Computed values

Formula & Space group & Functional & Result \\
\hline
C$_2$CaNa$_2$O$_6$ & R$\bar{3}$ & r²SCAN with spin–orbit coupling & SOC-induced valence-band spin splitting 0.00 meV; valence-band linear Rashba/Dresselhaus spin-splitting coefficient 0.00 eV Å; spin splitting of the conduction band 0.00 meV; conduction-band spin-splitting coefficient α 0.00 eV Å \\
CaClHO & P3m1 & r²SCAN with spin–orbit coupling & SOC-induced valence-band spin splitting 0.00 meV; spin splitting of the conduction band 0.00 meV \\
BaSeS & Cccm & r²SCAN with spin–orbit coupling & SOC-induced valence-band spin splitting 0.00 meV; valence-band linear Rashba/Dresselhaus spin-splitting coefficient 0.00 eV Å; spin splitting of the conduction band 0.00 meV; conduction-band spin-splitting coefficient α 0.00 eV Å \\
ClCuI$_2$ & P2$_1$/m & r²SCAN with spin–orbit coupling & SOC-induced valence-band spin splitting 0.00 meV; valence-band linear Rashba/Dresselhaus spin-splitting coefficient 0.00 eV Å; spin splitting of the conduction band 0.00 meV; conduction-band spin-splitting coefficient α 0.00 eV Å \\
GeNbO$_6$Sc & P4$_2$nm & r²SCAN with spin–orbit coupling & SOC-induced valence-band spin splitting 0.00 meV; spin splitting of the conduction band 0.00 meV \\
CeCsLiS$_3$ & P2$_1$/m & r²SCAN with spin–orbit coupling & SOC-induced valence-band spin splitting 0.00 meV; valence-band linear Rashba/Dresselhaus spin-splitting coefficient 0.00 eV Å; spin splitting of the conduction band 0.00 meV; conduction-band spin-splitting coefficient α 0.00 eV Å \\
Na5TcO6 & C2/m & r²SCAN with spin–orbit coupling & SOC-induced valence-band spin splitting 0.00 meV; valence-band linear Rashba/Dresselhaus spin-splitting coefficient 0.00 eV Å; spin splitting of the conduction band 0.00 meV; conduction-band spin-splitting coefficient α 0.00 eV Å \\
C$_8$H$_4$ClN$_2$OTl & P2$_1$/c & r²SCAN with spin–orbit coupling & SOC-induced valence-band spin splitting 0.00 meV; valence-band linear Rashba/Dresselhaus spin-splitting coefficient 0.00 eV Å; spin splitting of the conduction band 0.00 meV; conduction-band spin-splitting coefficient α 0.00 eV Å \\
Ca$_2$MgO$_3$ & P$\bar{3}$m1 & r²SCAN with spin–orbit coupling & SOC-induced valence-band spin splitting 0.00 meV; valence-band linear Rashba/Dresselhaus spin-splitting coefficient 0.00 eV Å; spin splitting of the conduction band 0.00 meV; conduction-band spin-splitting coefficient α 0.00 eV Å \\
C14H10N4 & P-1 & r²SCAN with spin–orbit coupling & SOC-induced valence-band spin splitting 0.00 meV; valence-band linear Rashba/Dresselhaus spin-splitting coefficient 0.00 eV Å; spin splitting of the conduction band 0.00 meV; conduction-band spin-splitting coefficient α 0.00 eV Å \\
Cs$_3$HMo$_2$O$_8$ & C2/m & r²SCAN with spin–orbit coupling & SOC-induced valence-band spin splitting 0.00 meV; valence-band linear Rashba/Dresselhaus spin-splitting coefficient 0.00 eV Å; spin splitting of the conduction band 0.00 meV; conduction-band spin-splitting coefficient α 0.00 eV Å \\
C6H4Cl2O2 & P21/c & r²SCAN with spin–orbit coupling & SOC-induced valence-band spin splitting 0.00 meV; valence-band linear Rashba/Dresselhaus spin-splitting coefficient 0.00 eV Å; spin splitting of the conduction band 0.00 meV; conduction-band spin-splitting coefficient α 0.00 eV Å \\
LiNaO$_4$Zn$_3$ & Cm & r²SCAN with spin–orbit coupling & SOC-induced valence-band spin splitting 0.00 meV; valence-band linear Rashba/Dresselhaus spin-splitting coefficient 0.08 eV Å; spin splitting of the conduction band 0.00 meV \\
rock-salt GaN & Fm-3m & r²SCAN with spin–orbit coupling & SOC-induced valence-band spin splitting 0.00 meV; valence-band linear Rashba/Dresselhaus spin-splitting coefficient 0.00 eV Å; spin splitting of the conduction band 0.00 meV; conduction-band spin-splitting coefficient α 0.00 eV Å \\
H$_5$O$_8$P$_2$Rb & C2/c & r²SCAN with spin–orbit coupling & SOC-induced valence-band spin splitting 0.00 meV; valence-band linear Rashba/Dresselhaus spin-splitting coefficient 0.00 eV Å; spin splitting of the conduction band 0.00 meV; conduction-band spin-splitting coefficient α 0.00 eV Å \\
Rb5SbO4Br2 & Amm2 & r²SCAN with spin–orbit coupling & SOC-induced valence-band spin splitting 0.00 meV; spin splitting of the conduction band 0.00 meV \\
GeLi$_4$NiO$_6$ & C2 & r²SCAN with spin–orbit coupling & SOC-induced valence-band spin splitting 28 meV; spin splitting of the conduction band 0.00 meV \\
CaSe$_3$Sn$_2$ & P$\bar{3}$m1 & r²SCAN with spin–orbit coupling & SOC-induced valence-band spin splitting 0.00 meV; valence-band linear Rashba/Dresselhaus spin-splitting coefficient 0.00 eV Å; spin splitting of the conduction band 0.00 meV; conduction-band spin-splitting coefficient α 0.00 eV Å \\
K2PCl5 & I4mm & r²SCAN with spin–orbit coupling & SOC-induced valence-band spin splitting 0.00 meV; spin splitting of the conduction band 0.00 meV \\
I$_6$ScY & C2 & r²SCAN with spin–orbit coupling & SOC-induced valence-band spin splitting 0.00 meV; spin splitting of the conduction band 0.00 meV \\
CeO$_5$RbV & C2/c & r²SCAN with spin–orbit coupling & SOC-induced valence-band spin splitting 0.00 meV; valence-band linear Rashba/Dresselhaus spin-splitting coefficient 0.00 eV Å; spin splitting of the conduction band 0.00 meV; conduction-band spin-splitting coefficient α 0.00 eV Å \\
F$_5$Rb$_2$Sb & Cmcm & r²SCAN with spin–orbit coupling & SOC-induced valence-band spin splitting 0.00 meV; valence-band linear Rashba/Dresselhaus spin-splitting coefficient 0.00 eV Å; spin splitting of the conduction band 0.00 meV; conduction-band spin-splitting coefficient α 0.00 eV Å \\
Br$_3$NbO & P$\bar{4}$2$_1$m & r²SCAN with spin–orbit coupling & SOC-induced valence-band spin splitting 4 meV; spin splitting of the conduction band 8 meV; conduction-band spin-splitting coefficient α 0.10 eV Å \\
Ac2NBr3 & Ibam & r²SCAN with spin–orbit coupling & SOC-induced valence-band spin splitting 0.00 meV; valence-band linear Rashba/Dresselhaus spin-splitting coefficient 0.00 eV Å; spin splitting of the conduction band 0.00 meV; conduction-band spin-splitting coefficient α 0.00 eV Å \\
(CH3NH3)2AgInBr6 & P-3 & r²SCAN with spin–orbit coupling & SOC-induced valence-band spin splitting 0.00 meV; valence-band linear Rashba/Dresselhaus spin-splitting coefficient 0.00 eV Å; spin splitting of the conduction band 0.00 meV; conduction-band spin-splitting coefficient α 0.00 eV Å \\
O$_8$P$_2$RaZr & C2/m & r²SCAN with spin–orbit coupling & SOC-induced valence-band spin splitting 0.00 meV; valence-band linear Rashba/Dresselhaus spin-splitting coefficient 0.00 eV Å; spin splitting of the conduction band 0.00 meV; conduction-band spin-splitting coefficient α 0.00 eV Å \\
Cd$_3$Cl$_3$P & P$\bar{3}$m1 & r²SCAN with spin–orbit coupling & SOC-induced valence-band spin splitting 0.00 meV; valence-band linear Rashba/Dresselhaus spin-splitting coefficient 0.00 eV Å; spin splitting of the conduction band 0.00 meV; conduction-band spin-splitting coefficient α 0.00 eV Å \\
Cs$_3$NpRb$_2$S$_6$ & C2/m & r²SCAN with spin–orbit coupling & SOC-induced valence-band spin splitting 0.00 meV; valence-band linear Rashba/Dresselhaus spin-splitting coefficient 0.00 eV Å; spin splitting of the conduction band 0.00 meV; conduction-band spin-splitting coefficient α 0.00 eV Å \\
SrSn4Se5 & Immm & r²SCAN with spin–orbit coupling & SOC-induced valence-band spin splitting 0.00 meV; valence-band linear Rashba/Dresselhaus spin-splitting coefficient 0.00 eV Å; spin splitting of the conduction band 0.00 meV; conduction-band spin-splitting coefficient α 0.00 eV Å \\
RbTl2AlF6 & R-3m & r²SCAN with spin–orbit coupling & SOC-induced valence-band spin splitting 0.00 meV; valence-band linear Rashba/Dresselhaus spin-splitting coefficient 0.00 eV Å; spin splitting of the conduction band 0.00 meV; conduction-band spin-splitting coefficient α 0.00 eV Å \\
C6H3Li2N3O7 & P21 & r²SCAN with spin–orbit coupling & SOC-induced valence-band spin splitting 0.00 meV; spin splitting of the conduction band 0.00 meV \\
AgBr$_4$IPb$_2$ & C2/m & r²SCAN with spin–orbit coupling & SOC-induced valence-band spin splitting 0.00 meV; valence-band linear Rashba/Dresselhaus spin-splitting coefficient 0.00 eV Å; spin splitting of the conduction band 0.00 meV; conduction-band spin-splitting coefficient α 0.00 eV Å \\